First-principles data

According to PET-OMat-S (machine-learned potential), RuSi2 in Fm-3m has a unit cell volume of 183.1 Å³ and a number of atoms in the cell of 12. According to PBE, TiB in Pnma has a unit cell volume of 85.25 Å³, a number of formula units Z of 4 and a volume per atom of 10.66 Å³. At the r2SCAN level, Cs2Y2W3O13 in C2/c shows a unit cell volume (80 atoms) of 1563 Å³. At the SevenNet-l3i5 (machine-learned potential) level, BiTaN2Cl2 in Cmmm shows a unit cell volume (Z = 2) of 226.1 Å³. According to BEEF-vdW, Ni8AgAu in P2/m has a unit cell volume (Z = 1) of 127.5 Å³. According to r2SCAN+U, Mg3Fe4V6O24 in P-1 has a unit cell volume of 461.4 Å³ and a number of formula units Z of 1. At the r2SCAN+rVV10 level, LaYBi2 in R-3m shows a unit cell volume (hexagonal axes) of 404.4 Å³ and a number of formula units Z of 3. According to EAM (force field), CoPt2Cu4 in Immm has a unit cell volume of 167.7 Å³ and a number of formula units Z of 2.